DFT-r2SCAN predicts that CrRh3Ir12 (P4/mmm) has a hull distance of 16 meV per atom, an atomization energy per atom of 6.65 eV/atom, a Fermi-level density of states of 0.87 per eV per atom, an unrenormalized Sommerfeld coefficient γ0 of 33.0 mJ/(mol K²), a density of 19.77 g/cc and a formation enthalpy with spin-orbit coupling of -0.075 eV/atom.
DFT-r2SCAN gives Mo₁₅Ti (Cmmm) a hull distance of 0.0 meV per atom, an atomization energy per atom of 5.62 eV/atom, a Fermi-level density of states of 0.48 per eV per atom, an unrenormalized Sommerfeld coefficient γ0 of 18.2 mJ/(mol K²) and a density of 9.88 g/cc.
DFT-r2SCAN predicts that Al₃Mn₂Ni (P4/mmm) has a hull distance of 7 meV per atom, an atomization energy per atom of 4.08 eV/atom, a Fermi-level density of states of 0.46 per eV per atom, an unrenormalized Sommerfeld coefficient γ0 of 6.48 mJ/(mol K²) and a density of 5.28 g/cc.
DFT-r2SCAN gives LaNiRh (Imma) a hull distance of 26 meV per atom, an atomization energy per atom of 5.21 eV/atom, a Fermi-level density of states of 0.65 per eV per atom, an unrenormalized Sommerfeld coefficient γ0 of 4.56 mJ/(mol K²) and a density of 9.56 g/cc.
DFT-r2SCAN predicts that HfNb₄Ta (C2/m) has a hull distance of 42 meV per atom, an atomization energy per atom of 6.64 eV/atom, a Fermi-level density of states of 1.58 per eV per atom, an unrenormalized Sommerfeld coefficient γ0 of 22.38 mJ/(mol K²), a density of 10.86 g/cc and a formation enthalpy with spin-orbit coupling of 0.035 eV/atom.
r2SCAN+rVV10 gives Te₈V₅ (P3̄m1) a hull distance of 57 meV per atom, an atomization energy per atom of 3.95 eV/atom, a Fermi-level density of states of 0.68 per eV per atom, an unrenormalized Sommerfeld coefficient γ0 of 20.8 mJ/(mol K²), a density of 6.48 g/cc and a formation enthalpy with spin-orbit coupling of -0.513 eV/atom.
DFT-r2SCAN gives CrRh5Ga4 (Pmmm) a hull distance of 32 meV per atom, an atomization energy per atom of 4.83 eV/atom, a Fermi-level density of states of 0.42 per eV per atom, an unrenormalized Sommerfeld coefficient γ0 of 9.9 mJ/(mol K²) and a density of 10.31 g/cc.
DFT-r2SCAN gives Rh2Pt9Ag (P4/mmm) a hull distance of 25 meV per atom, an atomization energy per atom of 5.41 eV/atom, a Fermi-level density of states of 1.35 per eV per atom, an unrenormalized Sommerfeld coefficient γ0 of 38.0 mJ/(mol K²), a density of 18.88 g/cc and a formation enthalpy with spin-orbit coupling of -0.003 eV/atom.
DFT-r2SCAN predicts that GaNbTi₂ (P4/mmm) has a hull distance of 40 meV per atom, an atomization energy per atom of 4.98 eV/atom, a Fermi-level density of states of 1.08 per eV per atom, an unrenormalized Sommerfeld coefficient γ0 of 10.20 mJ/(mol K²) and a density of 6.54 g/cc.
DFT-r2SCAN predicts that CrSbSe₂ (R3̄m) has a hull distance of 91 meV per atom, an atomization energy per atom of 3.27 eV/atom, a Fermi-level density of states of 0.17 per eV per atom, an unrenormalized Sommerfeld coefficient γ0 of 1.56 mJ/(mol K²), a density of 5.76 g/cc and a formation enthalpy with spin-orbit coupling of -0.497 eV/atom.
DFT-r2SCAN gives AlMg₄Sr₂Zn₃ (P4̄m2) a hull distance of 93 meV per atom, an atomization energy per atom of 1.94 eV/atom, a Fermi-level density of states of 0.56 per eV per atom, an unrenormalized Sommerfeld coefficient γ0 of 13.3 mJ/(mol K²) and a density of 3.35 g/cc.
DFT-r2SCAN gives Rh₆RuV₃ (P2₁/m) a hull distance of 41 meV per atom, an atomization energy per atom of 5.66 eV/atom, a Fermi-level density of states of 0.73 per eV per atom, an unrenormalized Sommerfeld coefficient γ0 of 17.2 mJ/(mol K²) and a density of 10.72 g/cc.
DFT-r2SCAN gives AgCu₃ (P2₁/m) a hull distance of 85 meV per atom, an atomization energy per atom of 3.55 eV/atom, a Fermi-level density of states of 0.29 per eV per atom, an unrenormalized Sommerfeld coefficient γ0 of 2.76 mJ/(mol K²) and a density of 9.56 g/cc.
DFT-r2SCAN predicts that YMg4Pt (Pmma) has a hull distance of 29 meV per atom, an atomization energy per atom of 3.26 eV/atom, a Fermi-level density of states of 0.47 per eV per atom, an unrenormalized Sommerfeld coefficient γ0 of 6.72 mJ/(mol K²), a density of 4.72 g/cc and a formation enthalpy with spin-orbit coupling of -0.472 eV/atom.
r2SCAN+rVV10 predicts that La5Bi4As (I4/mmm) has a hull distance of 31 meV per atom, an atomization energy per atom of 4.82 eV/atom, a Fermi-level density of states of 0.08 per eV per atom, an unrenormalized Sommerfeld coefficient γ0 of 1.9 mJ/(mol K²), a density of 7.62 g/cc and a formation enthalpy with spin-orbit coupling of -1.377 eV/atom.
DFT-r2SCAN predicts that Mg3Ir2In (Cmmm) has a hull distance of 101 meV per atom, an atomization energy per atom of 3.92 eV/atom, a Fermi-level density of states of 0.28 per eV per atom, an unrenormalized Sommerfeld coefficient γ0 of 3.90 mJ/(mol K²), a density of 9.59 g/cc and a formation enthalpy with spin-orbit coupling of -0.273 eV/atom.
DFT-r2SCAN predicts that CaGa₂Pd₂ (P4/nmm) has a hull distance of 12 meV per atom, an atomization energy per atom of 3.95 eV/atom, a Fermi-level density of states of 0.52 per eV per atom, an unrenormalized Sommerfeld coefficient γ0 of 6.10 mJ/(mol K²) and a density of 6.98 g/cc.
DFT-r2SCAN gives La2PdAuZn4 (Amm2) a hull distance of 25 meV per atom, an atomization energy per atom of 3.25 eV/atom, a Fermi-level density of states of 0.50 per eV per atom, an unrenormalized Sommerfeld coefficient γ0 of 9.44 mJ/(mol K²), a density of 8.67 g/cc and a formation enthalpy with spin-orbit coupling of -0.597 eV/atom.
DFT-r2SCAN predicts that Ca3Ce2UN6 (C2/m) has a hull distance of 7 meV per atom, an atomization energy per atom of 5.61 eV/atom, a Fermi-level density of states of 0.58 per eV per atom, an unrenormalized Sommerfeld coefficient γ0 of 16.4 mJ/(mol K²), a density of 6.39 g/cc and a formation enthalpy with spin-orbit coupling of -1.591 eV/atom.
DFT-r2SCAN predicts that FeIrV₆ (Pm3̄) has a hull distance of 3 meV per atom, an atomization energy per atom of 5.30 eV/atom, a Fermi-level density of states of 0.63 per eV per atom, an unrenormalized Sommerfeld coefficient γ0 of 11.76 mJ/(mol K²), a density of 8.82 g/cc and a formation enthalpy with spin-orbit coupling of -0.326 eV/atom.
r2SCAN+rVV10 predicts that Cu₂GeTe₄Tl₂ (Fmm2) has a hull distance of 21 meV per atom, an atomization energy per atom of 3.18 eV/atom, a Fermi-level density of states of 0.018 per eV per atom, an unrenormalized Sommerfeld coefficient γ0 of 0.36 mJ/(mol K²), a density of 7.58 g/cc and a formation enthalpy with spin-orbit coupling of -0.149 eV/atom.
DFT-r2SCAN predicts that La6Pt5 (C2/m) has a hull distance of 18 meV per atom, an atomization energy per atom of 5.89 eV/atom, a Fermi-level density of states of 0.76 per eV per atom, an unrenormalized Sommerfeld coefficient γ0 of 19.7 mJ/(mol K²), a density of 9.25 g/cc and a formation enthalpy with spin-orbit coupling of -1.116 eV/atom.
DFT-r2SCAN predicts that BaGaSn₂ (P2₁/m) has a hull distance of 37 meV per atom, an atomization energy per atom of 3.36 eV/atom, a Fermi-level density of states of 0.25 per eV per atom, an unrenormalized Sommerfeld coefficient γ0 of 2.36 mJ/(mol K²), a density of 6.06 g/cc and a formation enthalpy with spin-orbit coupling of -0.514 eV/atom.
DFT-r2SCAN gives Ca₂Pd₄Sb₃ (Cmce) a hull distance of 67 meV per atom, an atomization energy per atom of 3.90 eV/atom, a Fermi-level density of states of 0.32 per eV per atom, an unrenormalized Sommerfeld coefficient γ0 of 6.84 mJ/(mol K²), a density of 7.67 g/cc and a formation enthalpy with spin-orbit coupling of -0.761 eV/atom.